Calculated properties

| Crystal | Symmetry | Method | Result |
|---|---|---|---|
| Ca$_2$Au$_3$Si | R-3m, #166 | DFT-PBEsol | cell volume (hexagonal axes, Z = 3) 352.6 Å³; volume per atom 19.59 Å³ |
| CI$_3$F | Pnma, #62 | MACE-MPA-0+D3(BJ) (machine-learned potential) | cell volume (Z = 4) 679.8 Å³; volume per atom 33.99 Å³ |
| FeMn3Zn4 | P4/mmm | DFT-PBEsol | cell volume 100.2 Å³; number of atoms in the cell 8; volume per atom 12.53 Å³ |
| B2 FeAl | - | SCAN | cell volume (2 atoms) 23.11 Å³ |
| Zr6Pb3C4 | P-6m2 | DFT-r2SCAN | cell volume 465.9 Å³; number of atoms in the cell 26 |
| SrMg2PAs | Cm | DFT-r2SCAN | cell volume (10 atoms) 241.1 Å³; volume per atom 24.11 Å³ |
| In$_5$AlSb$_6$ | P-4m2, #115 | DFT-PBEsol | cell volume (Z = 1) 404.4 Å³; volume per atom 33.70 Å³ |
| Sn$_3$GeSi$_2$ | Imm2, #44 | DFT-PBE | cell volume 342.4 Å³; number of atoms in the cell 12; volume per atom 28.54 Å³ |
| YCdCu | I4mm | DFT (LDA) | cell volume (6 atoms) 114.9 Å³ |
| Li$_3$PSe$_4$ | Pmn2$_1$, #31 | AM05 | cell volume (16 atoms) 378.0 Å³; volume per atom 23.63 Å³ |
| Mg$_2$YSbO$_6$ | R3, #146 | rSCAN | cell volume (hexagonal axes, 30 atoms) 347.4 Å³ |
| AuTeI | P2$_1$/c, #14 | vdW-DF-cx | cell volume 379.8 Å³; number of atoms in the cell 12 |
| Ba$_3$Cd$_5$ | P6$_3$/mmc, #194 | DFT-r2SCAN | cell volume 536.3 Å³; number of formula units Z 2; volume per atom 33.52 Å³ |
| CaCu$_2$Sn$_2$ | C2/m, #12 | DFT-HSE06 | cell volume (10 atoms) 215.0 Å³ |
| Hf$_2$VPb | P4/mmm, #123 | DFT-r2SCAN | cell volume 80.41 Å³; number of atoms in the cell 4 |
| GeCP2H5I3 | Amm2 | DFT-r2SCAN | cell volume (Z = 2) 619.4 Å³; volume per atom 25.81 Å³ |